Formula  Theory  Remark  Static relative permittivity ε_r
amorphous La57Y43 oxynitride with 30% N  DFT (r2SCAN)  a learned potential made the glass  25.824
amorphous Hf51Zr24Si14Ta11 oxide  DFT (r2SCAN)  a learned potential made the glass  17.805
amorphous Y40Sc29La17Zr14 oxide  DFT (r2SCAN)  a learned potential made the glass  21.019
melt-quenched amorphous Ge35Se30Te35  DFT (r2SCAN)  a learned potential made the glass  17.375
melt-quenched amorphous Ge23Si25Te52  DFT (r2SCAN)  a learned potential made the glass  17.472
amorphous Si42B21Al20P17 oxide  DFT (r2SCAN)  a learned potential made the glass  3.900
melt-quenched amorphous Ge27S24Sb25Se24  DFT (r2SCAN)  a learned potential made the glass  20.284
melt-quenched amorphous Ge30S45Se5Te20  DFT (r2SCAN)  a learned potential made the glass  9.05